First-principles data

Compound & Space group & Case & Functional & Surface ionization energy [eV] \\
\hline
Mg$_2$CdSeS$_2$ & Cmc2$_1$ & (310) slab, top layer MgCdSeS, then MgS, from the bulk band edges & r2SCAN+rVV10 & 6.7 \\
Sr$_4$Ga(CN$_2$)N$_3$ & P2$_1$/c & (001) slab, top layer half a layer of Sr, then half a layer of Sr, N, 2 N, Sr, SrGaCN, N, N, SrGaCN, Sr, 2 N, N and 2 Sr, from the bulk band edges & HSE06 & 2.6 \\